Within the study of a defect in DD-RSH-CAM (with r2SCAN+rVV10's lattice and size correction), substitutional copper on the mercury site in monoclinic Ag2HgGeTe2Se2 (space group C2) is found to have a DD-RSH-CAM acceptor transition level of the defect relative to the valence band maximum of 0.07 eV and a distance of the deepest charge transition level from the closer band edge, calculated with DD-RSH-CAM of 0.07 eV.
Within the study of a defect in DD-RSH-CAM (in r2SCAN+rVV10's lattice), the hydrogen interstitial in monoclinic InIBr (space group C2) is found to have a DD-RSH-CAM acceptor transition level of the defect relative to the valence band maximum of 1.34 eV, a distance of the deepest charge transition level from the closer band edge, calculated with DD-RSH-CAM of 1.34 eV, a Hi donor transition level below the CBM, calculated with DD-RSH-CAM of 2.33 eV and a DD-RSH-CAM defect formation energy of the +1 hydrogen interstitial at the valence band edge (relative to gaseous H2) of 0.67 eV.